We ran r²SCAN on amorphous Ti0.6Zn0.4O1.37N0.15 on GaN (remark: a learned potential made the glass) and found that its density of the dielectric is 4.077 g/cm^3 and its ion-clamped dielectric constant of the insulator is 4.718.